Simulation summary

compound & symmetry & theory & remark & result \\
\hline
cubic SiB$_{6}$ & - & r2SCANh & from a calculation that gave no moduli & elastic constant C11 428 GPa; elastic constant C12 22.7 GPa; elastic constant C13 22.7 GPa; elastic constant C33 428 GPa; elastic constant C44 -14.4 GPa; elastic constant C66 -14.4 GPa \\
LiAlS2 & P3m1 & PET-OMat-S+D3(BJ) (machine-learned potential) & - & elastic constant C11 141.2 GPa; elastic constant C12 46.05 GPa; elastic constant C13 27.16 GPa; elastic constant C33 120.5 GPa; elastic constant C44 -3.00 GPa \\
FeGe(OH)6 & P1 & r²SCAN & in the model cell's axes, which needn't be the real crystal's & elastic constant C11 162 GPa; elastic constant C12 39.2 GPa; elastic constant C13 43.5 GPa; elastic constant C33 178 GPa; elastic constant C44 39.0 GPa; elastic constant C66 41.5 GPa \\
Ir$_{2}$AlSi & Fm$\bar{3}$m & HSE & doubtful: the cell is unstable against strain in DFT & elastic constant C11 -127.9 GPa; elastic constant C12 461.0 GPa; elastic constant C44 73.68 GPa \\